## L11 AgSbTe₂
r2SCAN meta-GGA results
unit cell volume (hexagonal axes, Z = 3): 340.2 Å³
volume per atom: 28.35 Å³

## Fe3Ni7 in C2/m
DFT (PBEsol) results
unit cell volume (Z = 2): 212.9 Å³
volume per atom: 10.65 Å³

## SnPd₇P₂ in I4/mmm
r2SCAN meta-GGA results
unit cell volume (Z = 2): 311.0 Å³
volume per atom: 15.55 Å³

## Ga₅Pd₂Sc₄ in P2/m
r2SCAN meta-GGA results
unit cell volume: 199.3 Å³
number of formula units Z: 1

## Sn₃Pd₂RhY₃ in P6̄2m
r2SCAN meta-GGA results
unit cell volume (Z = 1): 193.0 Å³

## TaSn₃Cd₄Cu₈Te₈Se₈ in Imm2
r2SCAN+rVV10 results
unit cell volume: 1706 Å³
number of atoms in the cell: 64
volume per atom: 26.66 Å³

## AlInSb₂ in P4̄m2
r2SCAN+rVV10 results
unit cell volume: 127.2 Å³
number of formula units Z: 1

## YPtIn in Pnma
DFT (PBE) results
unit cell volume: 266.3 Å³
number of formula units Z: 4
volume per atom: 22.19 Å³

## SnSi₇Ge₃C₅ in Cm
r2SCAN meta-GGA results
unit cell volume: 464.9 Å³
number of atoms in the cell: 32

## SnSi₆C in Cm
vdW-DF-cx results
unit cell volume: 301.4 Å³
number of atoms in the cell: 16

## ScPo in P6₃/mmc
rev-vdW-DF2 results
unit cell volume (Z = 2): 112.3 Å³
volume per atom: 28.06 Å³

## V₂O₅ in P4/nmm
r2SCAN+U+rVV10 results
unit cell volume: 175.7 Å³
number of atoms in the cell: 14

## Mo₂AgAlO₈ in P3̄m1
HSE06 hybrid DFT results
unit cell volume: 173.4 Å³
number of formula units Z: 1

## WTiN₂ in Pnma
r2SCAN meta-GGA results
unit cell volume (16 atoms): 159.8 Å³
volume per atom: 9.990 Å³

## ScGa2AlN4 in P3m1
DFT (PBEsol) results
unit cell volume: 94.69 Å³
number of atoms in the cell: 8

## Al₅Ni₂Co₃ in R3̄m
r2SCAN meta-GGA results
unit cell volume (hexagonal axes): 348.9 Å³
number of formula units Z: 3
volume per atom: 11.63 Å³

## KCa4Sb3 in P4/mmm
HSE06 hybrid DFT results
unit cell volume (Z = 1): 325.5 Å³

## PbLi₂F₆ in P3̄1m
revTPSS results
unit cell volume: 103.5 Å³
number of atoms in the cell: 9

## Ga₂InScS₆ in Imm2
DFT (PBEsol) results
unit cell volume: 843.6 Å³
number of atoms in the cell: 40

## ReNbSe₃Te in P3m1
rVV10 results
unit cell volume: 141.2 Å³
number of atoms in the cell: 6
volume per atom: 23.54 Å³

## LiAg3Cl4 in C2/m
PET-OMat-S+D3(BJ) (machine-learned potential) results
unit cell volume (16 atoms): 316.8 Å³

## Sn₂Ge₁₁Si in R3m
r2SCAN meta-GGA results
unit cell volume (hexagonal axes): 1021 Å³
number of atoms in the cell: 42
volume per atom: 24.31 Å³

## Al₄As₃Sb in P4̄m2
rSCAN results
unit cell volume: 195.2 Å³
number of atoms in the cell: 8
volume per atom: 24.40 Å³

## rock-salt ZnSe
PW91 results
unit cell volume (Z = 4): 154.0 Å³
volume per atom: 19.25 Å³